First-principles data

tetragonal Zn$_4$Mn$_{12}$CN$_3$ [#123] | r²SCAN | plasma energy ħω_p 2.13 eV | rms band velocity at the Fermi level 2.27 ×10⁵ m/s | resistivity–mean free path product (ρλ) 29.3 ×10⁻¹⁶ Ω m² | minimum plasma frequency 1.16 eV | maximum plasma frequency 2.48 eV | resistivity–mean free path product along the best axis 22.4 ×10⁻¹⁶ Ω m²
LuNbB4 [P6/mmm] | r²SCAN | plasma energy ħω_p 4.53 eV | rms band velocity at the Fermi level 7.22 ×10⁵ m/s | resistivity–mean free path product (ρλ) 18.4 ×10⁻¹⁶ Ω m² | minimum plasma frequency 3.55 eV | maximum plasma frequency 4.95 eV | resistivity–mean free path product along the best axis 15.2 ×10⁻¹⁶ Ω m²
hexagonal Ni$_{12}$Yb$_2$As$_7$ [#174] | r²SCAN | plasma energy ħω_p 2.36 eV | rms band velocity at the Fermi level 1.89 ×10⁵ m/s | resistivity–mean free path product (ρλ) 18.1 ×10⁻¹⁶ Ω m² | minimum plasma frequency 1.75 eV | maximum plasma frequency 3.25 eV | resistivity–mean free path product along the best axis 10.3 ×10⁻¹⁶ Ω m²
tetragonal Ru$_2$SiB$_2$ [#139] | r²SCAN | plasma energy ħω_p 2.42 eV | rms band velocity at the Fermi level 3.47 ×10⁵ m/s | resistivity–mean free path product (ρλ) 36.0 ×10⁻¹⁶ Ω m² | minimum plasma frequency 2.21 eV | maximum plasma frequency 2.51 eV | resistivity–mean free path product along the best axis 28.2 ×10⁻¹⁶ Ω m²
orthorhombic Ir$_5$Rh$_6$Ni [#65] | r²SCAN | plasma energy ħω_p 5.83 eV | rms band velocity at the Fermi level 4.19 ×10⁵ m/s | resistivity–mean free path product (ρλ) 6.73 ×10⁻¹⁶ Ω m² | minimum plasma frequency 5.77 eV | maximum plasma frequency 5.89 eV | resistivity–mean free path product along the best axis 6.70 ×10⁻¹⁶ Ω m²
cubic Y$_4$GeP$_3$ [#221] | r²SCAN | plasma energy ħω_p 3.35 eV | rms band velocity at the Fermi level 6.09 ×10⁵ m/s | resistivity–mean free path product (ρλ) 27.0 ×10⁻¹⁶ Ω m²
rhombohedral Fe$_{17}$Pr$_2$N$_3$ [#166] | r²SCAN | plasma energy ħω_p 1.89 eV | rms band velocity at the Fermi level 2.27 ×10⁵ m/s | resistivity–mean free path product (ρλ) 34.8 ×10⁻¹⁶ Ω m² | minimum plasma frequency 1.73 eV | maximum plasma frequency 2.18 eV | resistivity–mean free path product along the best axis 28.1 ×10⁻¹⁶ Ω m²
Y5Pd4Au [P4/mmm] | r²SCAN | plasma energy ħω_p 5.57 eV | rms band velocity at the Fermi level 6.56 ×10⁵ m/s | resistivity–mean free path product (ρλ) 10.9 ×10⁻¹⁶ Ω m² | minimum plasma frequency 5.55 eV | maximum plasma frequency 5.60 eV | resistivity–mean free path product along the best axis 10.5 ×10⁻¹⁶ Ω m²
tetragonal CuNiCa$_2$N [#123] | r²SCAN | plasma energy ħω_p 3.21 eV | rms band velocity at the Fermi level 4.48 ×10⁵ m/s | resistivity–mean free path product (ρλ) 22.6 ×10⁻¹⁶ Ω m² | minimum plasma frequency 2.57 eV | maximum plasma frequency 4.21 eV | resistivity–mean free path product along the best axis 14.6 ×10⁻¹⁶ Ω m²
monoclinic Sc$_6$C$_3$S$_2$ [#12] | r²SCAN | plasma energy ħω_p 2.20 eV | rms band velocity at the Fermi level 3.14 ×10⁵ m/s | resistivity–mean free path product (ρλ) 34.5 ×10⁻¹⁶ Ω m² | minimum plasma frequency 2.05 eV | maximum plasma frequency 2.48 eV | resistivity–mean free path product along the best axis 26.6 ×10⁻¹⁶ Ω m²
orthorhombic TiZr$_2$ [#62] | r²SCAN | plasma energy ħω_p 2.33 eV | rms band velocity at the Fermi level 2.15 ×10⁵ m/s | resistivity–mean free path product (ρλ) 21.1 ×10⁻¹⁶ Ω m² | minimum plasma frequency 2.03 eV | maximum plasma frequency 2.62 eV | resistivity–mean free path product along the best axis 18.2 ×10⁻¹⁶ Ω m²
tetragonal CuCoSb [#129] | r²SCAN | plasma energy ħω_p 4.89 eV | rms band velocity at the Fermi level 6.46 ×10⁵ m/s | resistivity–mean free path product (ρλ) 15.3 ×10⁻¹⁶ Ω m² | minimum plasma frequency 4.09 eV | maximum plasma frequency 5.24 eV | resistivity–mean free path product along the best axis 12.9 ×10⁻¹⁶ Ω m²
tetragonal Zn$_4$LaCa$_3$ [#123] | r²SCAN | plasma energy ħω_p 3.83 eV | rms band velocity at the Fermi level 5.37 ×10⁵ m/s | resistivity–mean free path product (ρλ) 19.2 ×10⁻¹⁶ Ω m² | minimum plasma frequency 3.32 eV | maximum plasma frequency 4.06 eV | resistivity–mean free path product along the best axis 17.9 ×10⁻¹⁶ Ω m²
orthorhombic IrRu$_5$W$_2$ [#38] | r²SCAN | plasma energy ħω_p 4.94 eV | rms band velocity at the Fermi level 4.31 ×10⁵ m/s | resistivity–mean free path product (ρλ) 9.64 ×10⁻¹⁶ Ω m² | minimum plasma frequency 4.43 eV | maximum plasma frequency 5.69 eV | resistivity–mean free path product along the best axis 6.89 ×10⁻¹⁶ Ω m²
orthorhombic GaMo$_5$Nb$_6$ [#71] | r²SCAN | plasma energy ħω_p 4.33 eV | rms band velocity at the Fermi level 4.62 ×10⁵ m/s | resistivity–mean free path product (ρλ) 13.0 ×10⁻¹⁶ Ω m² | minimum plasma frequency 4.08 eV | maximum plasma frequency 4.51 eV | resistivity–mean free path product along the best axis 11.4 ×10⁻¹⁶ Ω m²
InGa2Te4 [P-42m] | r²SCAN+rVV10 | plasma energy ħω_p 3.17 eV | rms band velocity at the Fermi level 5.85 ×10⁵ m/s | resistivity–mean free path product (ρλ) 29.8 ×10⁻¹⁶ Ω m² | minimum plasma frequency 2.25 eV | maximum plasma frequency 3.55 eV | resistivity–mean free path product along the best axis 24.7 ×10⁻¹⁶ Ω m²
rhombohedral Ga$_3$Rh$_2$Li$_3$ [#160] | r²SCAN | plasma energy ħω_p 5.30 eV | rms band velocity at the Fermi level 6.34 ×10⁵ m/s | resistivity–mean free path product (ρλ) 12.5 ×10⁻¹⁶ Ω m² | minimum plasma frequency 3.11 eV | maximum plasma frequency 6.11 eV | resistivity–mean free path product along the best axis 9.77 ×10⁻¹⁶ Ω m²
hexagonal NbTiGe [#189] | r²SCAN | plasma energy ħω_p 2.02 eV | rms band velocity at the Fermi level 2.19 ×10⁵ m/s | resistivity–mean free path product (ρλ) 27.8 ×10⁻¹⁶ Ω m² | minimum plasma frequency 1.68 eV | maximum plasma frequency 2.17 eV | resistivity–mean free path product along the best axis 24.5 ×10⁻¹⁶ Ω m²
tetragonal AuCrY$_2$C [#123] | r²SCAN | plasma energy ħω_p 3.77 eV | rms band velocity at the Fermi level 5.58 ×10⁵ m/s | resistivity–mean free path product (ρλ) 20.0 ×10⁻¹⁶ Ω m² | minimum plasma frequency 3.17 eV | maximum plasma frequency 4.75 eV | resistivity–mean free path product along the best axis 13.4 ×10⁻¹⁶ Ω m²
orthorhombic AgSr$_2$Ge$_3$ [#69] | r²SCAN | plasma energy ħω_p 1.62 eV | rms band velocity at the Fermi level 4.35 ×10⁵ m/s | resistivity–mean free path product (ρλ) 83.3 ×10⁻¹⁶ Ω m² | minimum plasma frequency 1.29 eV | maximum plasma frequency 1.93 eV | resistivity–mean free path product along the best axis 61.7 ×10⁻¹⁶ Ω m²
La2Ir3Ga [R-3m] | r²SCAN | plasma energy ħω_p 3.63 eV | rms band velocity at the Fermi level 5.07 ×10⁵ m/s | resistivity–mean free path product (ρλ) 20.4 ×10⁻¹⁶ Ω m² | minimum plasma frequency 3.56 eV | maximum plasma frequency 3.67 eV | resistivity–mean free path product along the best axis 20.0 ×10⁻¹⁶ Ω m²
tetragonal Pt$_4$MgCa$_2$Ge$_3$ [#115] | r²SCAN | plasma energy ħω_p 4.14 eV | rms band velocity at the Fermi level 4.73 ×10⁵ m/s | resistivity–mean free path product (ρλ) 14.4 ×10⁻¹⁶ Ω m² | minimum plasma frequency 3.25 eV | maximum plasma frequency 4.51 eV | resistivity–mean free path product along the best axis 11.6 ×10⁻¹⁶ Ω m²
tetragonal Ga$_4$Pt$_3$ScLa$_2$ [#115] | r²SCAN | plasma energy ħω_p 3.97 eV | rms band velocity at the Fermi level 4.60 ×10⁵ m/s | resistivity–mean free path product (ρλ) 15.5 ×10⁻¹⁶ Ω m² | minimum plasma frequency 2.01 eV | maximum plasma frequency 4.65 eV | resistivity–mean free path product along the best axis 11.5 ×10⁻¹⁶ Ω m²
trigonal Zn$_7$Au$_2$Pt [#156] | r²SCAN | plasma energy ħω_p 7.08 eV | rms band velocity at the Fermi level 11.0 ×10⁵ m/s | resistivity–mean free path product (ρλ) 11.4 ×10⁻¹⁶ Ω m² | minimum plasma frequency 6.19 eV | maximum plasma frequency 7.48 eV | resistivity–mean free path product along the best axis 10.1 ×10⁻¹⁶ Ω m²
La4PtAg3 [Pmm2] | r²SCAN | plasma energy ħω_p 3.25 eV | rms band velocity at the Fermi level 3.52 ×10⁵ m/s | resistivity–mean free path product (ρλ) 17.5 ×10⁻¹⁶ Ω m² | minimum plasma frequency 2.85 eV | maximum plasma frequency 3.57 eV | resistivity–mean free path product along the best axis 14.9 ×10⁻¹⁶ Ω m²
V4GaC2As [P-6m2] | r²SCAN | plasma energy ħω_p 3.42 eV | rms band velocity at the Fermi level 3.17 ×10⁵ m/s | resistivity–mean free path product (ρλ) 14.4 ×10⁻¹⁶ Ω m² | minimum plasma frequency 1.99 eV | maximum plasma frequency 3.95 eV | resistivity–mean free path product along the best axis 10.8 ×10⁻¹⁶ Ω m²
monoclinic Pd$_2$Ni$_2$TiZrHfAs$_4$ [#6] | r²SCAN | plasma energy ħω_p 1.03 eV | rms band velocity at the Fermi level 2.24 ×10⁵ m/s | resistivity–mean free path product (ρλ) 111 ×10⁻¹⁶ Ω m² | minimum plasma frequency 0.81 eV | maximum plasma frequency 1.13 eV | resistivity–mean free path product along the best axis 87.9 ×10⁻¹⁶ Ω m²
rhombohedral PtPd$_6$Ca$_3$B$_2$ [#166] | r²SCAN | plasma energy ħω_p 2.69 eV | rms band velocity at the Fermi level 4.92 ×10⁵ m/s | resistivity–mean free path product (ρλ) 36.2 ×10⁻¹⁶ Ω m² | minimum plasma frequency 2.20 eV | maximum plasma frequency 3.48 eV | resistivity–mean free path product along the best axis 24.0 ×10⁻¹⁶ Ω m²
tetragonal Ga$_{12}$NiPr$_2$ [#125] | r²SCAN | plasma energy ħω_p 3.96 eV | rms band velocity at the Fermi level 6.89 ×10⁵ m/s | resistivity–mean free path product (ρλ) 25.4 ×10⁻¹⁶ Ω m² | minimum plasma frequency 2.43 eV | maximum plasma frequency 4.53 eV | resistivity–mean free path product along the best axis 20.0 ×10⁻¹⁶ Ω m²
ScHfBi [I4/mmm] | r²SCAN | plasma energy ħω_p 3.40 eV | rms band velocity at the Fermi level 3.33 ×10⁵ m/s | resistivity–mean free path product (ρλ) 15.2 ×10⁻¹⁶ Ω m² | minimum plasma frequency 2.79 eV | maximum plasma frequency 3.67 eV | resistivity–mean free path product along the best axis 13.3 ×10⁻¹⁶ Ω m²
monoclinic FeYSi$_2$ [#11] | r²SCAN | plasma energy ħω_p 2.95 eV | rms band velocity at the Fermi level 3.81 ×10⁵ m/s | resistivity–mean free path product (ρλ) 23.3 ×10⁻¹⁶ Ω m² | minimum plasma frequency 2.07 eV | maximum plasma frequency 3.47 eV | resistivity–mean free path product along the best axis 16.6 ×10⁻¹⁶ Ω m²
orthorhombic IrRuO$_4$ [#65] | r²SCAN | plasma energy ħω_p 2.47 eV | rms band velocity at the Fermi level 2.68 ×10⁵ m/s | resistivity–mean free path product (ρλ) 23.6 ×10⁻¹⁶ Ω m² | minimum plasma frequency 1.94 eV | maximum plasma frequency 3.20 eV | resistivity–mean free path product along the best axis 16.7 ×10⁻¹⁶ Ω m²